Simulation summary

When Ga6La4O15 [Cm] is calculated with r2SCAN, of the electrons alone, at long wavelengths, the double refraction is 0.030 and the index of refraction is 1.967.
We ran hybrid DFT (HSE06) on Ho2C3O9 [I213] (remark: 4f levels left out) and found that its calculated band gap Eg is 7.81 eV.
When a neutral Zn-on-Cd antisite (site 1 of 3) in Cd3Zn2S4Te [Imm2] (30-atom cell) is calculated with M06-HF, the calculated widest DOS gap near the Fermi level EF is 6.193 eV and the calculated electronic gap between occupied and empty levels is 6.193 eV.
When AuPdZr4 [Cmmm] is calculated with DFT (r2SCAN), the bulk resistivity times mean free path along the axis where the product is largest is 22.1 ×10⁻¹⁶ Ω m².
When NiPd4In [Cmmm] (at 1.5 GPa) is calculated with DFT (PBEsol), the electronic density of states near the Fermi level (within about 0.2 eV) is 0.938 states/eV per atom, the electron spin polarization in an energy window around EF is -36.88 % and the max. atomic spin moment ms is 0.423 μB.
We ran DFT (PBEsol) on L12 Pt3Ag [Pm-3m] (+1.6% biaxial strain in the (001) plane) (remark: without LO-TO splitting) and found that its highest phonon wavenumber at q = 0 (without LO–TO splitting) is 205 cm⁻¹.
When scheelite-type barium tungsten oxide is calculated with r2SCAN0, the E_form is -2.83 eV atom⁻¹. Experimentally, BaWO4 (I41/a) has a formation enthalpy of -1703 kJ/mol (298 K).
We ran DFT (PBEsol) on LaGeN2F [Cmcm] (ε = -2.4% along [100], all other strain components zero) and found that its lowest zone-center optical phonon frequency (negative if imaginary) is -58.06 cm⁻¹.